Simulation summary

| Formula | Symmetry | Theory | Result |
|---|---|---|---|
| MoCu | No. 123 | r²SCAN | theoretical density 9.762 g/cm³; average distance from each atom to its closest neighbor 2.572 Å; lattice parameter a 2.572 Å; lattice parameter c 4.102 Å; ⟨d⟩ from the Mo site to its 12 NNs 2.685 Å |
| AcCuCdSe3 | Cmcm | r²SCAN | magnetic moment 0.00 Bohr magnetons per atom |
| wolframite-type magnesium molybdate | - | r2SCAN+U | theoretical density 4.69 g/cm³; energy relative to the most stable decomposition products -45 meV atom⁻¹ |
| NaMn2O4 | No. 74 | r²SCAN | calculated direct band gap 0.95 eV |